Computed values

Formula & Case & Theory & Remark & Vertical CTL (-1 → 0) vs. VBM [eV] & -1 → 0 charge transition level below the conduction band bottom, atoms fixed in the relaxed structure of charge state -1 [eV] \\
\hline
amorphous In$_{0.4}$O$_{0.6}$ & carbon interstitial, averaged over sites & hybrid DFT (HSE06) & this method missed its lab check; a learned potential made the glass; only 1 of 5 sites gave a value & 1.49 & 0.71 \\